formula & symmetry & theory & result \\
\hline
hexagonal CrSnInH6 & P-6m2, hexagonal & r2SCAN+rVV10 & unit-cell volume 102.0 Å³; number of formula units Z 1 \\
hexagonal Al5Sr2Li5 & P-6m2, hexagonal & r2SCAN+rVV10 & unit-cell volume 260.9 Å³; number of atoms in the cell 12 \\
MnCu5Zn6 & Immm & DFT-r2SCAN & unit-cell volume (Z = 2) 306.2 Å³ \\
hexagonal Ga2Pt4YCa & P-6m2, hexagonal & DFT-r2SCAN & unit-cell volume 151.3 Å³; number of atoms in the cell 8 \\
tetragonal Cu6SbSn & P4/mmm, tetragonal & DFT-PBE & unit-cell volume 118.7 Å³; number of formula units Z 1 \\
CaGa2Bi2 & R-3m & DFT-r2SCAN & unit-cell volume (hexagonal axes) 449.8 Å³; number of formula units Z 3; volume per atom 29.99 Å³ \\
sphalerite-type cadmium selenide & - & PBE+D3(BJ) & unit-cell volume 227.3 Å³; number of atoms in the cell 8; volume per atom 28.41 Å³ \\
InGaAlP3 & P3m1 & DFT-PBEsol & unit-cell volume (6 atoms) 131.5 Å³ \\
Cs2SnHgBr6 & R-3 & DFT-r2SCAN & unit-cell volume (hexagonal axes) 1111 Å³; number of atoms in the cell 30 \\
orthorhombic Sn3CdCs2Se8 & P212121, orthorhombic & MS2 & unit-cell volume (Z = 4) 1987 Å³ \\
Sc2InAlN4 & P2/m & MACE-MPA-0 (machine-learned potential) & unit-cell volume 88.30 Å³; number of formula units Z 1 \\
rhombohedral HfMgGe2Te6 & R3, rhombohedral & r2SCAN+rVV10 & unit-cell volume (hexagonal axes) 932.4 Å³; number of atoms in the cell 30 \\
rhombohedral V2BaSb2O7 & R32, rhombohedral & PBE+U & unit-cell volume (hexagonal axes) 707.8 Å³; number of atoms in the cell 36 \\
tetragonal In2SiTe5 & P42/m, tetragonal & r2SCAN+rVV10 & unit-cell volume (32 atoms) 1137 Å³ \\
monoclinic UPdCaSe3 & P21/m, monoclinic & DFT-r2SCAN & unit-cell volume (12 atoms) 295.6 Å³ \\
Hf2ZrCu & P4/mmm & DFT-r2SCAN & unit-cell volume 78.71 Å³; number of formula units Z 1 \\